DFT results

- Ca₂Ge₇O₁₆ in P4̄b2, no. 117: r2SCAN computed gap's slope with the logarithm of the volume -6.83 eV, gap's slope with pressure 55.1 meV per GPa, computed least direct gap's slope with the logarithm of the volume -6.62 eV